HSE06 hybrid DFT predicts that CdPb<sub>6</sub>Se<sub>7</sub> (space group I4/mmm, No. 139) (-0.5% biaxial strain in the (110) plane) has an atomic volume of 28.4 Å^3/atom.